First-principles data

Si4C3Ge (P3m1) by rev-vdW-DF2 -> cell volume 106.5 Å³, number of formula units Z 1, volume per atom 13.31 Å³
rhombohedral MgGeSe$_{3}$ (R$\bar{3}$) by HSE06 -> volume of the unit cell (hexagonal axes) 670.1 Å³, number of formula units Z 6